Q: What does r2SCAN give for ordered RhIn0.2Al0.8 (space group P4/mmm)?
A: The ε′(633 nm) is -0.72 and the imaginary part of the relative permittivity at 633 nm is 15.

Task: estimate the PET-MAD-S 1.6 (machine-learned potential) result for W2ZnSe4 (space group Fd-3m).
Answer: bulk modulus B0 104 GPa

Task: estimate the r2SCAN result for calcium gallate (CaGa2O4) (space group Pna21).
Answer: largest ωLO among the polar modes 792 1/cm

Q: What does r2SCAN give for ScPtAl (space group Pnma)?
A: The interband part of Im ε(ω) at a photon energy of 3 eV is 11 and the interband part of Im ε(ω) at a photon energy of 5 eV is 8.3.

Task: estimate the r2SCAN result for CaPd2CuAs (space group P4/nmm).
Answer: shortest Cu–As bond length 2.29 Å, shortest Pd–As bond length 2.49 Å and shortest Ca–Cu bond length 3.11 Å

Q: What does r2SCAN+U give for SrTi4O8 (space group P-1)?
A: The average electron effective mass is 2.40 m0.

Task: estimate the r2SCAN result for barium vanadium sulfide (BaVS3) (space group Cmc21) (remark: has imaginary modes).
Answer: most negative phonon frequency -27 1/cm, highest phonon frequency ω_max 479 1/cm and frequency of the uppermost LO branch as q → 0 479 1/cm

Q: What does r2SCAN give for CaAg4 (space group I4/m)?
A: The calcium 3d density of states at the Fermi energy per eV per calcium atom is 0.48 and the silver 4d density of states at the Fermi energy per eV per silver atom is 0.029.

Q: What does r2SCAN+rVV10 give for C36H34N2NiO6 (space group P-1)?
A: The electron effective mass along a direction 23° from [110] is 1.3 m0 and the electron effective mass along a direction 13° from [1−10] is 3.2 m0.

Task: estimate the r2SCAN result for GaAl5P4As2 (space group Cm).
Answer: enthalpy of formation -0.66 eV atom⁻¹

Task: estimate the r2SCAN result for Y4NiSn8 (space group Pmm2).
Answer: stiffness coefficient c11 118 GPa, stiffness coefficient c12 47.1 GPa, stiffness coefficient c13 45.7 GPa, stiffness coefficient c22 134 GPa, stiffness coefficient c23 40.9 GPa and stiffness coefficient c33 93.7 GPa

Q: What does HSE06 give for Rb5Np2F12 (space group C2/m)?
A: The calculated minimum direct band gap is 0.30 eV.

Task: estimate the r2SCAN with HSE06 band edges result for lithium substituting for zinc (LiZn) in spinel zinc gallate.
Answer: ZPL of the conduction-band-to-defect transition (initial charge state 0) 3.48 eV, relaxation energy E_rel (electron capture, initial charge 0) 1.08 eV, average phonon energy ⟨ħω⟩ for electron trapping at a defect of charge 0 58 meV, lower bound on the Huang–Rhys factor S for electron capture in charge state 0 18.7, classical CC-diagram barrier to nonradiative electron trapping by a defect of charge 0 1.34 eV and luminescence band maximum for radiative capture of an electron by the defect with charge 0 2.40 eV

Task: estimate the PET-MAD-S 1.6+D3(BJ) (machine-learned potential) result for a sheet of BiSbS3 (space group C2/m) (1 layer).
Answer: cleaving energy 0.28 J/m2

Q: What does PBEsol give for ordered Ta2Al0.5Ga0.5 (space group I422) (remark: without LO-TO splitting)?
A: The highest phonon wavenumber at q = 0 (without LO–TO splitting) is 419 1/cm.

Task: estimate the r2SCAN result for YZrCu2Ga2 (space group P-6m2).
Answer: site-resolved magnetic moment (Y) 0.14 Bohr magnetons, site-resolved magnetic moment (Zr) 0.16 Bohr magnetons and site-resolved magnetic moment (Cu) 0.03 Bohr magnetons